## NaNbO₂(OH)₂ in Pc, monoclinic
DFT-PBEsol results
magnetic moment per formula unit: 0.00 μB

## Co-Pd compound CoPd₇ in I4/mmm, tetragonal
DFT-PBEsol results
total magnetic moment per formula unit: 4.27 μB